Computed values

crystal; space group; functional; total magnetic moment [μB/formula unit]
TlSnCrF7; Cmcm, orthorhombic; PBE+U; 0.00
cubic BaCl2; -; r2SCAN0; 0.00
Y2CoCuO6; R-3, rhombohedral; DFT (PBEsol); 2.0
La3SbO7; Cmcm, orthorhombic; r2SCAN meta-GGA; 0.00